First-principles data

| compound | space group | system | theory | remark | result |
|---|---|---|---|---|---|
| Ag3TaS4 | P-43m | point defect S(i) | r2SCAN+rVV10 with HSE06 band edges | further charges may be stable | no. of unpaired electrons for defect charge 0 0.00; no. of unpaired electrons for defect charge -1 1; no. of unpaired electrons for defect charge -2 0.00 |
| rutile tin(IV) oxide | - | point defect Cr(Sn) | r2SCAN with HSE06 band edges | - | no. of unpaired electrons for defect charge +1 1; no. of unpaired electrons for defect charge 0 2; no. of unpaired electrons for defect charge -1 3 |